We ran r2SCAN on trigonal dimagnesium silicate (P-3m1) (at 600 K) and found that its third- to second-order force ratio F3/F2 in percent at classical thermal displacements is 19, its percent 4-phonon contribution to τ⁻¹ of heat-carrying phonons is 13 and its percentage of κ_lat carried by phonon coherences is 15.